Within r²SCAN, monoclinic TlCa2AsTe4 [Cm] is found to have a net magnetisation of 0.00 μB per formula unit.
Mn2VPO7 [Cm] was studied in PBE+U, where its net magnetisation equals 10.00 μB per formula unit.
Within r²SCAN+U, monoclinic V5O12 [P21/c] (remark: the magnetic order is undecided) is found to have a net magnetisation of 1.00 μB per formula unit.
tetragonal FeCo4 [I4/mmm] was studied in r²SCAN, where its net magnetisation equals 10.53 μB per formula unit.
orthorhombic Fe2NiSi [Imm2] was studied in rev-vdW-DF2 (remark: another spin order may be lower), where its net magnetisation equals 4.53 μB per formula unit.
Within r²SCAN, cubic Y2NiPt [Fm-3m] is found to have a net magnetisation of 0.00 μB per formula unit.
Ca2CoFeO6 [P-1] was studied in HSE, where its net magnetisation equals 7.0 μB per formula unit.
Within r²SCAN+rVV10, monoclinic Ag2NbMo2Te6 [C2/m] is found to have a net magnetisation of 0.00 μB per formula unit.
Within GGA-PBEsol, hexagonal Mg3PtAl3Ge2 [P-62m] is found to have a net magnetisation of 0.00 μB per formula unit.
KAu5 [P6/mmm] was studied in r²SCAN, where its net magnetisation equals 0.00 μB per formula unit.
rhombohedral LaCo12B6 [R-3m] was studied in r²SCAN, where its net magnetisation equals 9.59 μB per formula unit.
Within rVV10, cubic MoMnOsZn [F-43m] (remark: another spin order may be lower) is found to have a net magnetisation of 0.85 μB per formula unit.
orthorhombic TaFeSi [Pnma] was studied in r²SCAN, where its net magnetisation equals 0.00 μB per formula unit.
orthorhombic Al2TeO6 [Pnma] was studied in r²SCAN, where its net magnetisation equals 0.00 μB per formula unit.
double perovskite Ba2MgMoO6 was studied in r²SCAN+U, where its net magnetisation equals 0.00 μB per formula unit.
monoclinic Sr(BrO3)2·H2O [C2/c] was studied in r²SCAN+rVV10, where its net magnetisation equals 0.00 μB per formula unit.